DFT results

tetragonal In2 S1 Se2(110) slab [I4_1md] / RPBE (remark: relaxed again to a volume 13% larger than its try's) / carbon adsorption energy calculated with the RPBE functional: 4.18 eV
4H-SiC [P63mc], B on C's site next to F on C's site / HSE06 / spin magnetic moment in the +2 charge state: 0 Bohr magnetons / spin magnetic moment in the 0 charge state: 0 Bohr magnetons
Ba3Y2MoO9 [P-3m1] / r2SCAN (remark: has imaginary modes) / frequency of the most unstable phonon mode: -118 1/cm / maximum phonon wavenumber: 807 1/cm
tetragonal As1 Ca1 Ni4 P2 [P4/mmm] / r2SCAN / N_3d(EF) of Ca in states/(eV·Ca atom): 0.28 / N_3d(EF) of Ni in states/(eV·Ni atom): 0.71 / N_4s(EF) of As in states/(eV·As atom): 0.030 / N_4p(EF) of As in states/(eV·As atom): 0.46 / N_3p(EF) of P in states/(eV·P atom): 0.29
orthorhombic Bi1 La3 Se6 [Cmc2_1] / r2SCAN+rVV10 shifted to the HSE06 gap / long-wavelength refractive index: 2.81 / high-frequency dielectric constant: 7.87 / index of refraction at 589 nm: 3.32 / Δn(λ → ∞): 0.235 / birefringence at 589 nm: 0.443 / direct absorption onset at α = 1 μm⁻¹: 2.17 eV
rhombohedral Ca1 Cs6 F8 [R-3] / HSE06 / calculated minimum direct energy gap: 7.33 eV / calculated Eg^SOC: 7.33 eV
CaEuAgSi3 [Fmmm] / r2SCAN / net spin moment: 0.00 μ_B/atom
tetragonal Ga1 Pd2 Sb1 Ti2 [I-42d] / r2SCAN / Frohlich coupling strength for holes: 0.251 / hole polaron binding energy: 7.7 meV / ⟨ħω_LO⟩: 30 meV